Computed values

Crystal  Symmetry  Method  Remark  Result
ZnScO₂  P-6m2, #187  r2SCAN  -  magnetic moment per formula unit 0.00 μB
Ba₃MgIr₂O₉  P6₃/mmc, #194  r2SCAN  the magnetic order is undecided  magnetic moment 4.00 μB/formula unit
Rh₂MnSe₆  P-1, #2  PBEsol  another spin order may be lower  net magnetic moment 1.74 μB per formula unit
TiCuAl  Imma, #74  HSE12s  -  total magnetic moment 1.54 μB/formula unit
Ni₆ZnSn  P-6m2, #187  r2SCAN  -  total magnetic moment 0.00 μB per formula unit
Fe₅Co₃  Pn-3m, #224  r2SCAN  -  magnetic moment 19.18 μB/formula unit
Er2Ir3Ga  R-3m  r2SCAN  another spin order may be lower  magnetic moment 6.00 μB per formula unit
alpha-quartz SiO₂  P3₂21, #154  r²SCAN+U  -  net magnetic moment 0.00 μB per formula unit
Co₃Au  Pm-3m, #221  PBE  another spin order may be lower  total magnetic moment 5.30 μB per formula unit
HfZrVSe₆  R3, #146  vdW-DF  another spin order may be lower  net magnetic moment 1.15 μB/formula unit
Fe5B2Si  I4/mcm  PBEsol  -  total magnetic moment per formula unit 8.10 μB
CrZrO5  P4/n  r²SCAN+rVV10  -  total spin moment 0.00 μB/formula unit
cubic CrN  -  LDA  not the ground state  net magnetic moment 1.30 μB per formula unit
Li₄MgGa  P6/mmm, #191  r2SCAN  -  magnetic moment 0.00 μB/formula unit
TiB₁₂  Fm-3m, #225  r2SCAN  -  magnetic moment per formula unit 0.00 μB
Cr₂Fe  Fmmm, #69  r2SCAN  other calculations of this phase find no net moment  total spin moment 2.13 μB/formula unit
MnTiO₄  Cccm, #66  r²SCAN+U  -  magnetic moment per formula unit 0.00 μB
MgPt₄Cu  Cmmm, #65  r2SCAN  -  total spin moment per formula unit 0.00 μB
Li₂BeGeO₄  Pc, #7  r²SCANh  -  total magnetic moment 0.00 μB/formula unit
KNaVO3  C2/c  PBE+U  -  magnetic moment 1.00 μB per formula unit
Nb3CoAl3Ga2  P-62m  PBEsol+SOC  another spin order may be lower  magnetic moment per formula unit 0.92 μB
MnZnTe2  P-6m2  PBEsol  another spin order may be lower  total spin moment per formula unit 4.89 μB
Mo2C8O2NCl4  Amm2  r²SCAN+rVV10  the magnetic order is undecided  total magnetization per formula unit 0.31 μ_B
Sc₃₂NiSb₃₁  Im-3m, #229  r2SCAN  -  total spin moment 9.56 μB per formula unit
CaRhIn₄  Pmma, #51  r2SCAN  -  net moment per formula unit 0.00 μB
La5V2O12  C2  r²SCAN+U  the magnetic order is undecided  net moment per formula unit 1.00 μB
ScZr₂N₃  P6₃mc, #186  r2SCAN  -  total spin moment 0.00 μB per formula unit
VWFe6  P-6m2  r2SCAN  -  net magnetic moment 10.90 μB per formula unit
AuMn₂NiO₄  Pmmm, #47  LDA (VWN)  another spin order may be lower  net magnetic moment 8.86 μB per formula unit
Ba₄SbI₅  Immm, #71  r²SCAN+rVV10  -  net moment per formula unit 0.00 μB
RbVMnO₆  Imma, #74  vdW-DF-C09  another spin order may be lower  total magnetic moment 1.00 μB per formula unit
AgYMgTe₃  R3m, #160  r2SCAN  -  net moment per formula unit 0.00 μB